non-crystalline Si$_{0.64}$Mg$_{0.19}$La$_{0.17}$O$_{1.725}$ by HSE06 (remark: a learned potential made the glass) -> computed electronic band gap taking tail states into account 5.776 eV
non-crystalline Al$_{0.59}$Sc$_{0.27}$Ti$_{0.09}$Si$_{0.05}$O$_{1.57}$ by r2SCAN (remark: a learned potential made the glass) -> computed electronic band gap taking tail states into account 3.360 eV